compound	symmetry	expt.	functional	result
monoclinic C₆H₉ClN₂O₂	C2/c	-	r²SCAN+rVV10 shifted to the HSE06 gap	long-wavelength index of refraction 1.70; ε_∞ 2.90; index of refraction at 589 nm 1.73; zero-frequency electronic birefringence Δn(0) 0.212; optical birefringence at 589 nm 0.230; constringence 44
monoclinic Mo₂O₂(PO₄)(P₂O₇)	C2/c	-	r²SCAN+U shifted to the HSE06 gap	long-wavelength index of refraction 3.45; ε_∞ 11.9; index of refraction at 589 nm 1.84; zero-frequency electronic birefringence Δn(0) 3.068; optical birefringence at 589 nm 0.437; threshold energy for direct absorption of 1 per micrometer 0.27 eV
tetragonal Li₃US₄	I4/mmm	-	r²SCAN shifted to the HSE06 gap	long-wavelength index of refraction 2.50; ε_∞ 6.26; index of refraction at 589 nm 2.76; zero-frequency electronic birefringence Δn(0) 0.144; optical birefringence at 589 nm 0.149; threshold energy for direct absorption of 1 per micrometer 2.49 eV
SbF3	Ama2	refractive index 1.574 (at 589 nm, least principal value)	r²SCAN+rVV10 shifted to the HSE06 gap	long-wavelength index of refraction 1.70; ε_∞ 2.90; index of refraction at 589 nm 1.73; zero-frequency electronic birefringence Δn(0) 0.063; optical birefringence at 589 nm 0.071; constringence 34
monoclinic Sr₂Cu₂HfS₅	C2/m	-	r²SCAN shifted to the HSE06 gap	long-wavelength index of refraction 2.63; ε_∞ 6.91; index of refraction at 589 nm 2.77; zero-frequency electronic birefringence Δn(0) 0.224; optical birefringence at 589 nm 0.273; threshold energy for direct absorption of 1 per micrometer 1.33 eV